At the HSE06 hybrid DFT level, Ag2Pd3Zn [#123] shows a lowest optical phonon frequency at Γ (imaginary shown as negative) of 78.34 cm-1.
At the rev-vdW-DF2 level, IrTeBr [#156] shows a lowest optical phonon frequency at Γ (imaginary shown as negative) of 114.8 cm-1, an average lattice thermal conductivity at 300 K of 12.43 W m⁻¹ K⁻¹, a phonon thermal conductivity perpendicular to the c-axis at 300 K of 17.83 W m⁻¹ K⁻¹, a lattice thermal conductivity κL along c at 300 K of 1.619 W m⁻¹ K⁻¹ and an average κL at 300 K (isotopically pure) of 12.59 W m⁻¹ K⁻¹.